[DFT-r2SCAN] Fe₆Ni₈AlGa in Cmmm, No. 65: cell volume = 365.0 Å³, number of formula units Z = 2